DFT results

compound	space group	system	theory	remark	result
trigonal Sc2N	P-3m1	-	AM05	-	bulk modulus B 100 GPa
amorphous ZrO2	-	interstitial Co, mean over sites	HSE06 hybrid DFT	this method missed its lab check; a learned potential made the glass; only 1 of 6 sites gave a value	E_vert(+3→+4) referenced to the valence band maximum -0.32 eV; vertical transition level (+3 → +4), depth below the conduction band minimum 5.56 eV